Calculated properties

r²SCAN+rVV10 gives Ag2BiGeS4 [Pmn21] a distance to the convex hull of 119 meV atom⁻¹, a cohesive energy per atom of 3.36 eV/atom, a total density of states (TDOS) at E_F of 0.17 per eV per atom, a band-structure Sommerfeld coefficient γ_band of 3.12 mJ/(mol K²), a ρ of 5.60 g/cm^3 and a SOC-corrected formation energy of -0.206 eV/atom.
r2SCAN gives SmRhGe (samarium rhodium germanide) [No. 62] a distance to the convex hull of 0.0 meV atom⁻¹, a total density of states (TDOS) at E_F of 0.50 per eV per atom, a band-structure Sommerfeld coefficient γ_band of 3.54 mJ/(mol K²) and a ρ of 9.29 g/cm^3.
r2SCAN predicts that U4Pd11Ga20 [C2/m] has a distance to the convex hull of 10 meV atom⁻¹, a cohesive energy per atom of 4.11 eV/atom, a total density of states (TDOS) at E_F of 0.38 per eV per atom, a band-structure Sommerfeld coefficient γ_band of 31.5 mJ/(mol K²), a ρ of 9.74 g/cm^3 and a SOC-corrected formation energy of -0.565 eV/atom.
r2SCAN gives intermetallic Ba2LaZn [No. 99] a distance to the convex hull of 60 meV atom⁻¹, a cohesive energy per atom of 2.47 eV/atom, a total density of states (TDOS) at E_F of 0.70 per eV per atom, a band-structure Sommerfeld coefficient γ_band of 6.60 mJ/(mol K²) and a ρ of 4.59 g/cm^3.
r2SCAN predicts that CePr5N6 (cerium praseodymium nitride) [No. 12] has a distance to the convex hull of 0.0 meV atom⁻¹, a total density of states (TDOS) at E_F of 0.23 per eV per atom, a band-structure Sommerfeld coefficient γ_band of 6.6 mJ/(mol K²) and a ρ of 7.41 g/cm^3.
r2SCAN gives YCo2Al [Pmma] a distance to the convex hull of 32 meV atom⁻¹, a cohesive energy per atom of 4.59 eV/atom, a total density of states (TDOS) at E_F of 0.64 per eV per atom, a band-structure Sommerfeld coefficient γ_band of 6.04 mJ/(mol K²) and a ρ of 5.79 g/cm^3.
r2SCAN predicts that intermetallic Zr2NbBi [No. 123] has a distance to the convex hull of 70 meV atom⁻¹, a cohesive energy per atom of 5.27 eV/atom, a total density of states (TDOS) at E_F of 0.58 per eV per atom, a band-structure Sommerfeld coefficient γ_band of 5.52 mJ/(mol K²), a ρ of 9.16 g/cm^3 and a SOC-corrected formation energy of -0.218 eV/atom.
r2SCAN predicts that intermetallic Cr2Ni9Ir [No. 2] has a distance to the convex hull of 63 meV atom⁻¹, a cohesive energy per atom of 4.64 eV/atom, a total density of states (TDOS) at E_F of 1.17 per eV per atom, a band-structure Sommerfeld coefficient γ_band of 33.2 mJ/(mol K²), a ρ of 10.16 g/cm^3 and a SOC-corrected formation energy of 0.019 eV/atom.
r2SCAN gives Zr6RuSb2 (zirconium ruthenium antimonide) [No. 189] a distance to the convex hull of 7 meV atom⁻¹, a cohesive energy per atom of 5.72 eV/atom, a total density of states (TDOS) at E_F of 0.96 per eV per atom, a band-structure Sommerfeld coefficient γ_band of 20.34 mJ/(mol K²), a ρ of 7.56 g/cm^3 and a SOC-corrected formation energy of -0.658 eV/atom.
r2SCAN predicts that PuHS [No. 187] has a distance to the convex hull of 14 meV atom⁻¹, a cohesive energy per atom of 4.39 eV/atom, a total density of states (TDOS) at E_F of 0.17 per eV per atom, a band-structure Sommerfeld coefficient γ_band of 1.23 mJ/(mol K²), a ρ of 9.47 g/cm^3 and a SOC-corrected formation energy of -1.542 eV/atom.
r2SCAN gives intermetallic Pd2Ag3 [No. 11] a distance to the convex hull of 72 meV atom⁻¹, a cohesive energy per atom of 3.37 eV/atom, a total density of states (TDOS) at E_F of 0.40 per eV per atom, a band-structure Sommerfeld coefficient γ_band of 4.65 mJ/(mol K²) and a ρ of 10.76 g/cm^3.
r2SCAN gives YAm6O12 (yttrium americium oxide) [No. 148] a distance to the convex hull of 14 meV atom⁻¹, a cohesive energy per atom of 6.01 eV/atom, a total density of states (TDOS) at E_F of 0.56 per eV per atom, a band-structure Sommerfeld coefficient γ_band of 25.1 mJ/(mol K²), a ρ of 10.31 g/cm^3 and a SOC-corrected formation energy of -3.354 eV/atom.
r2SCAN gives intermetallic V3MnRu4 [No. 47] a distance to the convex hull of 26 meV atom⁻¹, a cohesive energy per atom of 5.62 eV/atom, a total density of states (TDOS) at E_F of 0.68 per eV per atom, a band-structure Sommerfeld coefficient γ_band of 12.72 mJ/(mol K²) and a ρ of 9.46 g/cm^3.
r2SCAN predicts that Mn2FeZn [Pmm2] has a distance to the convex hull of 69 meV atom⁻¹, a cohesive energy per atom of 3.15 eV/atom, a total density of states (TDOS) at E_F of 0.48 per eV per atom, a band-structure Sommerfeld coefficient γ_band of 4.48 mJ/(mol K²) and a ρ of 7.20 g/cm^3.
r2SCAN predicts that TiNbMnCo [P4mm] has a distance to the convex hull of 70 meV atom⁻¹, a cohesive energy per atom of 4.93 eV/atom, a total density of states (TDOS) at E_F of 0.67 per eV per atom, a band-structure Sommerfeld coefficient γ_band of 6.32 mJ/(mol K²) and a ρ of 7.68 g/cm^3.
r²SCAN+rVV10 predicts that La3SbTe2 [C2/c] has a distance to the convex hull of 0.0 meV atom⁻¹, a cohesive energy per atom of 5.18 eV/atom, a total density of states (TDOS) at E_F of 0.52 per eV per atom, a band-structure Sommerfeld coefficient γ_band of 7.26 mJ/(mol K²), a ρ of 6.44 g/cm^3 and a SOC-corrected formation energy of -1.764 eV/atom.
r2SCAN gives intermetallic Cr2Rh3Ir3 [No. 6] a distance to the convex hull of 33 meV atom⁻¹, a cohesive energy per atom of 5.75 eV/atom, a total density of states (TDOS) at E_F of 0.90 per eV per atom, a band-structure Sommerfeld coefficient γ_band of 16.96 mJ/(mol K²), a ρ of 15.1 g/cm^3 and a SOC-corrected formation energy of -0.173 eV/atom.
r²SCAN+rVV10 predicts that In2Se (indium selenide) [No. 194] has a distance to the convex hull of 74 meV atom⁻¹, a cohesive energy per atom of 3.03 eV/atom, a total density of states (TDOS) at E_F of 0.28 per eV per atom, a band-structure Sommerfeld coefficient γ_band of 2.01 mJ/(mol K²) and a ρ of 6.22 g/cm^3. In experiments on In2Se (phase not stated), the density is 6.17 g/cm³.
r2SCAN gives Pd5Si (palladium silicide) [No. 12] a distance to the convex hull of 64 meV atom⁻¹, a cohesive energy per atom of 4.54 eV/atom, a total density of states (TDOS) at E_F of 0.52 per eV per atom, a band-structure Sommerfeld coefficient γ_band of 7.38 mJ/(mol K²) and a ρ of 10.64 g/cm^3. Measurements on Pd5Si (monoclinic, P21) find a density of 10.76 g/cm³ (calculated from X-ray cell).
r2SCAN gives Rh5Zn [P4/mmm] a distance to the convex hull of 46 meV atom⁻¹, a cohesive energy per atom of 4.88 eV/atom, a total density of states (TDOS) at E_F of 1.27 per eV per atom, a band-structure Sommerfeld coefficient γ_band of 18.00 mJ/(mol K²) and a ρ of 11.77 g/cm^3.
r2SCAN gives Ni8GaAs2 (nickel gallium arsenide) [No. 12] a distance to the convex hull of 51 meV atom⁻¹, a cohesive energy per atom of 4.36 eV/atom, a total density of states (TDOS) at E_F of 0.68 per eV per atom, a band-structure Sommerfeld coefficient γ_band of 17.6 mJ/(mol K²) and a ρ of 8.98 g/cm^3.
r2SCAN predicts that Zr4Si3Sb5 [No. 115] has a distance to the convex hull of 27 meV atom⁻¹, a cohesive energy per atom of 4.75 eV/atom, a total density of states (TDOS) at E_F of 0.29 per eV per atom, a band-structure Sommerfeld coefficient γ_band of 8.3 mJ/(mol K²), a ρ of 6.87 g/cm^3 and a SOC-corrected formation energy of -0.622 eV/atom.
r2SCAN gives intermetallic SrAgAu [No. 62] a distance to the convex hull of 0.0 meV atom⁻¹, a cohesive energy per atom of 3.27 eV/atom, a total density of states (TDOS) at E_F of 0.30 per eV per atom, a band-structure Sommerfeld coefficient γ_band of 2.13 mJ/(mol K²), a ρ of 8.73 g/cm^3 and a SOC-corrected formation energy of -0.575 eV/atom.
r2SCAN predicts that intermetallic Sr2CaZn9 [No. 166] has a distance to the convex hull of 69 meV atom⁻¹, a cohesive energy per atom of 1.78 eV/atom, a total density of states (TDOS) at E_F of 0.43 per eV per atom, a band-structure Sommerfeld coefficient γ_band of 12.0 mJ/(mol K²) and a ρ of 5.66 g/cm^3.
r2SCAN predicts that BaLaCuSi3 (barium lanthanum copper silicide) [No. 69] has a distance to the convex hull of 54 meV atom⁻¹, a cohesive energy per atom of 4.58 eV/atom, a total density of states (TDOS) at E_F of 0.43 per eV per atom, a band-structure Sommerfeld coefficient γ_band of 6.12 mJ/(mol K²) and a ρ of 5.04 g/cm^3.
r2SCAN predicts that intermetallic La3Co4Sn4 [No. 12] has a distance to the convex hull of 186 meV atom⁻¹, a cohesive energy per atom of 4.34 eV/atom, a total density of states (TDOS) at E_F of 0.51 per eV per atom, a band-structure Sommerfeld coefficient γ_band of 13.2 mJ/(mol K²), a ρ of 7.15 g/cm^3 and a SOC-corrected formation energy of -0.364 eV/atom.
r2SCAN predicts that intermetallic V3Mo2Au [No. 123] has a distance to the convex hull of 47 meV atom⁻¹, a cohesive energy per atom of 4.87 eV/atom, a total density of states (TDOS) at E_F of 0.62 per eV per atom, a band-structure Sommerfeld coefficient γ_band of 8.76 mJ/(mol K²), a ρ of 10.09 g/cm^3 and a SOC-corrected formation energy of -0.102 eV/atom.
r2SCAN predicts that intermetallic Sr3Ag3Al8 [No. 71] has a distance to the convex hull of 53 meV atom⁻¹, a cohesive energy per atom of 3.30 eV/atom, a total density of states (TDOS) at E_F of 0.33 per eV per atom, a band-structure Sommerfeld coefficient γ_band of 10.8 mJ/(mol K²) and a ρ of 4.38 g/cm^3.
r2SCAN predicts that intermetallic CaNiIn6 [No. 123] has a distance to the convex hull of 43 meV atom⁻¹, a cohesive energy per atom of 2.90 eV/atom, a total density of states (TDOS) at E_F of 0.32 per eV per atom, a band-structure Sommerfeld coefficient γ_band of 6.00 mJ/(mol K²) and a ρ of 6.74 g/cm^3.
r2SCAN gives PtIr5S8 (platinum iridium sulfide) [No. 216] a distance to the convex hull of 121 meV atom⁻¹, a cohesive energy per atom of 5.02 eV/atom, a total density of states (TDOS) at E_F of 0.61 per eV per atom, a band-structure Sommerfeld coefficient γ_band of 20.3 mJ/(mol K²), a ρ of 9.79 g/cm^3 and a SOC-corrected formation energy of -0.376 eV/atom.
r²SCAN+U+rVV10 predicts that NaFe3Cl12 [R3c] has a distance to the convex hull of 164 meV atom⁻¹, a total density of states (TDOS) at E_F of 0.48 per eV per atom, a band-structure Sommerfeld coefficient γ_band of 18.2 mJ/(mol K²) and a ρ of 2.22 g/cm^3.
r2SCAN predicts that Y2MnCoGe2C [Cm] has a distance to the convex hull of 8 meV atom⁻¹, a cohesive energy per atom of 5.14 eV/atom, a total density of states (TDOS) at E_F of 0.43 per eV per atom, a band-structure Sommerfeld coefficient γ_band of 7.14 mJ/(mol K²) and a ρ of 6.43 g/cm^3.